| crystal | symmetry | theory | result |
|---|---|---|---|
| CuCdZnAlTe4 | Pc | an optimally tuned hybrid (PBE-based, with a spin-orbit correction) | calculated excess of the least direct gap over the band gap, by the optimally tuned hybrid 0.00 eV |
| AgCdAlTe3 | C222_1, #20 | an optimally tuned hybrid (PBE-based, with a spin-orbit correction) | calculated excess of the least direct gap over the band gap, by the optimally tuned hybrid 0.00 eV |
| Sc3AlO6 | R-3, #148 | an optimally tuned hybrid (PBE-based) | calculated excess of the least direct gap over the band gap, by the optimally tuned hybrid 0.04 eV; tuned share of exact exchange at short range 28.4 %; spread of the Wannier function that it's tuned on 1.03 Å² |